DFT results

tetragonal LaRh2P2 (P4/nmm, no. 129) was studied in DFT (r2SCAN), where its magnetic moment equals 0.00 μ_B/atom.